{"formula": "Nd2Zn5Sn intermetallic", "sg": "Cmcm", "xc": "r2SCAN", "number of 5p electrons per tin atom in filled states": 3.5, "barycentre of the filled part of the Sn 5p band referenced to the Fermi energy [eV]": -2.21}
{"formula": "Ca6NiAs2 (calcium nickel arsenide)", "sg": "P-62m", "xc": "r2SCAN+rVV10", "number of 3d electrons per nickel atom in filled states": 9.1, "barycentre of the filled part of the Ni 3d band referenced to the Fermi energy [eV]": -1.35, "number of 4s electrons per arsenic atom in filled states": 1.8, "barycentre of the filled part of the As 4s band referenced to the Fermi energy [eV]": -10.70, "number of 4p electrons per arsenic atom in filled states": 5.0, "barycentre of the filled part of the As 4p band referenced to the Fermi energy [eV]": -2.67}
{"formula": "Rh7SnBi2Te2", "sg": "C2/m", "xc": "r2SCAN", "number of 5p electrons per tellurium atom in filled states": 4.0, "barycentre of the filled part of the Te 5p band referenced to the Fermi energy [eV]": -4.20}
{"formula": "Y2Ti4Cu3N3 (yttrium titanium copper nitride)", "sg": "C2/c", "xc": "r2SCAN", "number of 2p electrons per nitrogen atom in filled states": 4.1, "barycentre of the filled part of the N 2p band referenced to the Fermi energy [eV]": -4.98}
{"formula": "Ti4GeSi7", "sg": "I2_12_12_1", "xc": "r2SCAN", "number of 3p electrons per silicon atom in filled states": 2.8, "barycentre of the filled part of the Si 3p band referenced to the Fermi energy [eV]": -3.99}
{"formula": "SrCaMg2Ni intermetallic", "sg": "P4/mmm", "xc": "r2SCAN", "number of 3d electrons per nickel atom in filled states": 9.2, "barycentre of the filled part of the Ni 3d band referenced to the Fermi energy [eV]": -1.66}
{"formula": "BaPd5In2 intermetallic", "sg": "Immm", "xc": "r2SCAN", "number of 5p electrons per barium atom in filled states": 5.9, "barycentre of the filled part of the Ba 5p band referenced to the Fermi energy [eV]": -13.59, "number of 4d electrons per palladium atom in filled states": 9.4, "barycentre of the filled part of the Pd 4d band referenced to the Fermi energy [eV]": -2.81, "number of 5s electrons per indium atom in filled states": 1.3, "barycentre of the filled part of the In 5s band referenced to the Fermi energy [eV]": -5.75}
{"formula": "K2GeSeS2", "sg": "P-1", "xc": "r2SCAN+rVV10", "number of 3p electrons per potassium atom in filled states": 6.0, "centroid of the occupied K 3p PDOS (E_VBM = 0) [eV]": -12.79, "number of 4s electrons per germanium atom in filled states": 1.2, "centroid of the occupied Ge 4s PDOS (E_VBM = 0) [eV]": -9.45, "number of 4p electrons per germanium atom in filled states": 2.2, "number of 4p electrons per selenium atom in filled states": 4.9}
{"formula": "La2Y2Co intermetallic", "sg": "C2/m", "xc": "r2SCAN", "number of 3d electrons per cobalt atom in filled states": 7.9, "barycentre of the filled part of the Co 3d band referenced to the Fermi energy [eV]": -1.85}
{"formula": "Ba2SrFe2O6 (barium strontium iron oxide)", "sg": "I4/mmm", "xc": "r2SCAN+U", "number of 5p electrons per barium atom in filled states": 5.9, "centroid of the occupied Ba 5p PDOS (E_VBM = 0) [eV]": -10.98, "number of 3d electrons per iron atom in filled states": 5.8, "centroid of the occupied Fe 3d PDOS (E_VBM = 0) [eV]": -5.25, "number of 2p electrons per oxygen atom in filled states": 5.3, "centroid of the occupied O 2p PDOS (E_VBM = 0) [eV]": -1.95}
{"formula": "MnPd14Sn intermetallic", "sg": "P4/mmm", "xc": "r2SCAN", "number of 3d electrons per manganese atom in filled states": 5.4, "barycentre of the filled part of the Mn 3d band referenced to the Fermi energy [eV]": -2.95, "number of 4d electrons per palladium atom in filled states": 9.3, "barycentre of the filled part of the Pd 4d band referenced to the Fermi energy [eV]": -2.55, "number of 5s electrons per tin atom in filled states": 1.3, "barycentre of the filled part of the Sn 5s band referenced to the Fermi energy [eV]": -8.31}
{"formula": "La2RhGa5", "sg": "Cmcm", "xc": "r2SCAN", "number of 5d electrons per lanthanum atom in filled states": 2.1, "barycentre of the filled part of the La 5d band referenced to the Fermi energy [eV]": -2.67, "number of 4f electrons per lanthanum atom in filled states": 0.2, "barycentre of the filled part of the La 4f band referenced to the Fermi energy [eV]": -1.62, "number of 4d electrons per rhodium atom in filled states": 8.4, "barycentre of the filled part of the Rh 4d band referenced to the Fermi energy [eV]": -2.26}
{"formula": "CoPd2Te2", "sg": "Ibam", "xc": "r2SCAN", "number of 5p electrons per tellurium atom in filled states": 4.1, "barycentre of the filled part of the Te 5p band referenced to the Fermi energy [eV]": -4.66}
{"formula": "AgIn2GaSn intermetallic", "sg": "P4/nmm", "xc": "r2SCAN", "number of 4d electrons per silver atom in filled states": 9.8, "barycentre of the filled part of the Ag 4d band referenced to the Fermi energy [eV]": -5.17, "number of 5s electrons per indium atom in filled states": 1.3, "barycentre of the filled part of the In 5s band referenced to the Fermi energy [eV]": -4.97, "number of 5p electrons per indium atom in filled states": 1.9, "barycentre of the filled part of the In 5p band referenced to the Fermi energy [eV]": -3.57}
{"formula": "C14H26MnO20S2", "sg": "P-1", "xc": "r2SCAN+U+rVV10", "number of 2p electrons per oxygen atom in filled states": 4.8, "centroid of the occupied O 2p PDOS (E_VBM = 0) [eV]": -4.65, "number of 3p electrons per sulfur atom in filled states": 1.5, "centroid of the occupied S 3p PDOS (E_VBM = 0) [eV]": -7.60}
{"formula": "HfTi2Se (hafnium titanium selenide)", "sg": "Cmcm", "xc": "r2SCAN", "number of 5d electrons per hafnium atom in filled states": 3.3, "barycentre of the filled part of the Hf 5d band referenced to the Fermi energy [eV]": -2.07, "number of 3d electrons per titanium atom in filled states": 3.0, "barycentre of the filled part of the Ti 3d band referenced to the Fermi energy [eV]": -1.52, "number of 4p electrons per selenium atom in filled states": 4.4, "barycentre of the filled part of the Se 4p band referenced to the Fermi energy [eV]": -6.22}